F-43m GaP(110) on P-4m2 AlInP2(100) [zincblende (110)]; r²SCAN+rVV10 with HSE06 band edges; band offset VBM(film) − VBM(substrate): 0.145 eV; band offset CBM(film) − CBM(substrate): 0.171 eV
cubic GaP (110) on cubic SrZrO3 (100); r²SCAN+rVV10 with HSE06 band edges; band offset VBM(film) − VBM(substrate): 1.76 eV; band offset CBM(film) − CBM(substrate): -0.88 eV
pyroxene-type BiGaO3 (001) on cubic Cu3TaS4 (110); r²SCAN+rVV10 with HSE06 band edges; band offset VBM(film) − VBM(substrate): -1.63 eV; band offset CBM(film) − CBM(substrate): -1.53 eV
Cc Ga2Se3(010) on Pm-3m SrTiO3(110); r²SCAN+rVV10 with HSE06 band edges; band offset VBM(film) − VBM(substrate): 2.38 eV; band offset CBM(film) − CBM(substrate): 1.10 eV
orthorhombic K2Se3 (100) on rhombohedral ZnTiO3 (10-14); r²SCAN+rVV10 with HSE06 band edges; band offset VBM(film) − VBM(substrate): 2.23 eV; band offset CBM(film) − CBM(substrate): -1.05 eV
Pnma SrSnO3(001) on F-43m BP(110); r²SCAN+rVV10 with HSE06 band edges; band offset VBM(film) − VBM(substrate): -3.35 eV; band offset CBM(film) − CBM(substrate): -1.73 eV
P-3m1 Nd2O2Se(0001) on Pm-3m BaSnO3(100); r²SCAN+rVV10 with HSE06 band edges (remark: 4f levels left out); band offset VBM(film) − VBM(substrate): 2.21 eV; band offset CBM(film) − CBM(substrate): 2.61 eV
tetragonal BaWO4 (112) on orthorhombic SrH2 (100); r²SCAN+rVV10 with HSE06 band edges; band offset VBM(film) − VBM(substrate): -2.92 eV; band offset CBM(film) − CBM(substrate): -0.91 eV
hexagonal LaSeF (0001) on orthorhombic Cu2ZnSiS4 (010); r²SCAN+rVV10 with HSE06 band edges; band offset VBM(film) − VBM(substrate): 1.26 eV; band offset CBM(film) − CBM(substrate): 1.01 eV
Fm-3m PbSe(100) on P42/mnm SnO2(100); r²SCAN+rVV10 with HSE06 band edges; band offset VBM(film) − VBM(substrate): 3.59 eV
cubic LiCl (100) on cubic In2O3 (100); r²SCAN+rVV10 with HSE06 band edges; band offset VBM(film) − VBM(substrate): 0.04 eV; band offset CBM(film) − CBM(substrate): 5.33 eV
F-43m CdS(110) on P-4m2 AlGaAs2(100) [zincblende (110)]; r²SCAN+rVV10 with dielectric-dependent hybrid r²SCAN band edges (remark: not checked against measurements); band offset VBM(film) − VBM(substrate): -1.54 eV; band offset CBM(film) − CBM(substrate): -0.79 eV
cubic NaF (100) on tetragonal PdS (001); r²SCAN+rVV10 with HSE06 band edges; band offset VBM(film) − VBM(substrate): -3.30 eV; band offset CBM(film) − CBM(substrate): 4.65 eV
tetragonal CdSnP2 (110) on cubic CdS (110); HSE06 (remark: not checked against measurements); band offset VBM(film) − VBM(substrate): 1.07 eV; band offset CBM(film) − CBM(substrate): 0.17 eV
tetragonal AgGaS2 (110) on tetragonal CdSiAs2 (110); HSE06 (remark: this method missed its lab check); band offset VBM(film) − VBM(substrate): -0.90 eV; band offset CBM(film) − CBM(substrate): -0.08 eV
wurtzite-derived Zn2PN3 (100) on hexagonal AlN (11-20); r²SCAN+rVV10 with HSE06 band edges; band offset VBM(film) − VBM(substrate): 0.119 eV; band offset CBM(film) − CBM(substrate): -1.31 eV
cubic RbH (110) on ferroelectric orthorhombic HfO2 (110); r²SCAN+rVV10 with HSE06 band edges; band offset VBM(film) − VBM(substrate): 1.60 eV; band offset CBM(film) − CBM(substrate): -0.54 eV
chalcopyrite AgAlTe2 (103) on hexagonal WSe2 (0001); r²SCAN+rVV10 with HSE06 band edges; band offset VBM(film) − VBM(substrate): -0.234 eV; band offset CBM(film) − CBM(substrate): 0.313 eV
cubic SrTiO3 (110) on cubic BeS (110); r²SCAN+rVV10 with HSE06 band edges; band offset VBM(film) − VBM(substrate): -1.67 eV; band offset CBM(film) − CBM(substrate): -2.42 eV
Pnma SrCaSn(001) on I-42d MgGeP2(110); r²SCAN+rVV10 with HSE06 band edges; band offset VBM(film) − VBM(substrate): 1.64 eV; band offset CBM(film) − CBM(substrate): 0.17 eV
Fd-3m Ag2MoO4(111) on P63/mmc WS2(0001); r²SCAN+rVV10 with HSE06 band edges; band offset VBM(film) − VBM(substrate): 0.183 eV; band offset CBM(film) − CBM(substrate): 2.17 eV
B3 AlSb (100) on tetragonal CdSnAs2 (100), lattice match 3; r²SCAN+rVV10 with dielectric-dependent hybrid r²SCAN band edges (remark: not checked against measurements); band offset VBM(film) − VBM(substrate): 0.08 eV; band offset CBM(film) − CBM(substrate): 1.57 eV
I-42d CuInTe2(110) on F-43m ZnTe(110); r²SCAN+rVV10 with HSE06 band edges; band offset VBM(film) − VBM(substrate): 0.39 eV
I-42d ZnSnSb2(100) on P-4m2 CdZnTe2(001) [zincblende (100)], fit 3; r²SCAN+rVV10 with HSE06 band edges (remark: not checked against measurements); band offset VBM(film) − VBM(substrate): 0.58 eV; band offset CBM(film) − CBM(substrate): -0.59 eV